DFT results

formula; symmetry; case; theory; remark; result
hexagonal ZnLiSb; -; -; r2SCAN; -; "V_zz at the Li nucleus 0.024 ×10²¹ V/m²; asymmetry parameter η of the Li EFG tensor 0.00; magnitude of e²qQ/h at the Li site 0.023 MHz; highest pure quadrupole resonance frequency of lithium 0.011 MHz; V_zz at the Zn nucleus 0.81 ×10²¹ V/m²; asymmetry parameter η of the Zn EFG tensor 0.00"
Ga₃Fe₂Mn₄; P3̄m1, trigonal; -; r2SCAN; -; "elongation of the crystal's equilibrium form 1; flatness of the minimum-surface-energy crystal shape 1.05; average surface energy of the equilibrium crystal shape 1.50 J/m²; formation energy E_f of 5 nm NPs 0.032 eV/atom; equilibrium morphology sphericity 0.95"
Au₅PdCa; I4̄m2, tetragonal; -; r2SCAN; -; "V_zz at the Ca nucleus 0.85 ×10²¹ V/m²; asymmetry parameter η of the Ca EFG tensor 0.00; magnitude of e²qQ/h at the Ca site 0.841 MHz; highest pure quadrupole resonance frequency of calcium 0.180 MHz; V_zz at the Pd nucleus -4.21 ×10²¹ V/m²; asymmetry parameter η of the Pd EFG tensor 0.00"
IrCoAgF₆; P3̄1c, trigonal; -; r2SCAN+U; -; "Pugh's ratio B/G 3.66; speed of longitudinal sound waves 3.49 km/s; v_t 1.56 km/s; Debye-averaged speed of sound 1.76 km/s; θ_Debye 216 K; minimum lattice thermal conductivity κ_min 0.62 W/(m·K)"
Zn₂GeF₆; P3̄1m, trigonal; -; r2SCAN; -; "elastic tensor component C11 137 GPa; elastic tensor component C12 83.2 GPa; elastic tensor component C13 70.3 GPa; elastic tensor component C33 86.2 GPa; elastic tensor component C44 33.9 GPa; elastic tensor component C15 -7.9 GPa"
lacunar spinel Ta₄GaSe₈; -; -; r2SCAN; -; "average QTAIM charge of Ga 1.07 e; average QTAIM charge of Ta 1.51 e; average QTAIM charge of Se -0.89 e"
UOICl; R3m; -; r2SCAN+rVV10; -; "6d-projected electron count per U site in the occupied bands 1.6; uranium 6d band centre (filled states only, valence band top at zero) -4.49 eV; 5f-projected electron count per U site in the occupied bands 2.8; uranium 5f band centre (filled states only, valence band top at zero) -1.04 eV; 2p-projected electron count per O site in the occupied bands 4.6; oxygen 2p band centre (filled states only, valence band top at zero) -4.41 eV"
K2Zn3SiAs4; C222; -; HSE06; -; smallest HSE06 direct gap between the first and second conduction bands near the band edge (up to 5 eV) 0.95 eV
Ba₂CoB₂O₆; C2/m, monoclinic; -; r2SCAN+U; -; "average QTAIM charge of Ba 1.63 e; average QTAIM charge of Co 1.38 e; average QTAIM charge of B 2.39 e; average QTAIM charge of O -1.57 e"
Pt₂Sc₃; P3̄m1, trigonal; (101̄0)-oriented surface, thickness t = 15.7 Å; LDA; -; work function 3.98 eV
Sr₂B₅O₉(OH)·H₂O; P1, triclinic; -; r2SCAN; signs depend on the cell's orientation; "second-order NLO tensor element d31 0.38 pm/V; second-order NLO tensor element d23 -0.33 pm/V; second-order NLO tensor element d11 -0.12 pm/V; second-order NLO tensor element d14 0.02 pm/V"
C₆H₄Cu₂N₂S₂; Ama2, orthorhombic; -; r2SCAN+rVV10; without LO-TO splitting; ω_max(Γ) 3214 cm-1
T2-Mo₅SiB₂; -; (101)-oriented surface, a half layer of Si termination above Mo; r2SCAN; -; surface relaxation Δz of the outer Si atoms (relative to the slab center, outward positive) 0.02 angstrom
C₂₆H₃₂Cd₂N₆O₁₂; P1̄, triclinic; -; r2SCAN+rVV10; -; "V_zz at the Cd nucleus -6.87 ×10²¹ V/m²; asymmetry parameter η of the Cd EFG tensor 0.09"
SnAu₆Pd; Amm2, orthorhombic; -; r2SCAN; -; "average QTAIM charge of Pd -0.06 e; average QTAIM charge of Au -0.14 e; average QTAIM charge of Sn 0.88 e"
Tl₂Hf₃C₂; R3̄m, rhombohedral; (0001)-oriented surface; r2SCAN; -; γ_surf 0.50 J/m²